Within r²SCANh, CaLu2O4 (Fd-3m) is found to have a volume of the conventional unit cell of 836.1 Å³ and a number of formula units Z of 8.

Ce₄Rh₁₂Si (Im-3m) was studied in r²SCAN, where its volume of the conventional unit cell equals 560.3 Å³ and its number of atoms in the cell equals 34.

Within PET-OMat-S (machine-learned potential), MoTiC₂ (P-6m2) is found to have a volume of the conventional unit cell (Z = 1) of 48.04 Å³.

Within GGA-PBEsol, Na₂ScTiSe₄ (P2/m) is found to have a volume of the conventional unit cell (Z = 1) of 172.2 Å³ and a volume per atom of 21.53 Å³.

CsSbNb₂O₇ (P4/mmm) was studied in MACE-MPA-0 (machine-learned potential), where its volume of the conventional unit cell (Z = 1) equals 178.4 Å³ and its volume per atom equals 16.22 Å³.

Within GGA-PBE, SnSi7 (Pm) is found to have a volume of the conventional unit cell of 352.9 Å³, a number of formula units Z of 2 and a volume per atom of 22.06 Å³.

Zn5S4Te (R3m) was studied in Stillinger-Weber (force field), where its volume of the conventional unit cell (hexagonal axes, 30 atoms) equals 653.2 Å³.

Au5Cu (P4/mmm) was studied in HSE, where its volume of the conventional unit cell equals 99.93 Å³, its number of atoms in the cell equals 6 and its volume per atom equals 16.66 Å³.

Within r²SCAN, Na₄P₂O₇ (P2₁2₁2₁) is found to have a volume of the conventional unit cell of 671.8 Å³ and a number of atoms in the cell of 52.

Within rVV10, AlTe (C2/m) (remark: doubtful: it relaxed to a cell whose proportions differ from the given one's by over 8%) is found to have a volume of the conventional unit cell (Z = 4) of 257.2 Å³ and a volume per atom of 32.15 Å³.

TiSi₂O₆ (C2) was studied in rigid-ion Morse (force field), where its volume of the conventional unit cell (Z = 2) equals 258.5 Å³.

Within r²SCAN-L, YPtAu₄ (F-43m) is found to have a volume of the conventional unit cell (24 atoms) of 466.3 Å³ and a volume per atom of 19.43 Å³.